Calculated properties

USbS in P4/nmm, no. 129; PBEsol+SOC; magnetic moment per formula unit 2.02 μB
HfZr2N4 in I-42d, no. 122; DFT (r2SCAN); total magnetic moment per formula unit 0.00 μB
Hf3C2O in C2/m, no. 12; r2SCAN+rVV10; net magnetic moment 0.00 μB per formula unit
Co2PtNi in P4/mmm, no. 123; DFT-PBE; net magnetic moment 4.68 μB/formula unit
RbCrI3 in C2/c, no. 15; r2SCAN+rVV10; total magnetic moment 0.00 μB/formula unit
Li2Ca5As2S3 in R-3m, no. 166; r2SCAN+rVV10; total magnetic moment per formula unit 0.00 μB
In4B9N13 in Cm, no. 8; DFT (r2SCAN); net moment 0.00 μB/formula unit
AgAl3As2Se2 in P-4m2, no. 115; hybrid DFT (HSE06); magnetic moment 0.00 μB per formula unit
SrBr2 in P-3m1, no. 164; DFT (r2SCAN); total spin moment 0.00 μB per formula unit
MgIn2S4 in Fd-3m, no. 227; DFT (r2SCAN); net moment 0.00 μB/formula unit
KSr6 in R-3, no. 148; DFT (r2SCAN) (remark: the magnetic order is undecided); net magnetic moment 0.35 μB per formula unit
Ti3GeN2 in P63/mmc; DFT-PBEsol; magnetic moment per formula unit 0.00 μB
MgCuGa in Amm2, no. 38; DFT (r2SCAN); magnetic moment 0.00 μB/formula unit
W3O4Cl8 in P1, no. 1; r2SCAN+rVV10; net magnetic moment 0.00 μB per formula unit
InCoF6 in R-3, no. 148; hybrid DFT (HSE06) (remark: other calculations of this phase find no net moment); magnetic moment per formula unit 4.0 μB
Pt2ZnSi in P63/mmc; DFT (r2SCAN); magnetic moment per formula unit 0.00 μB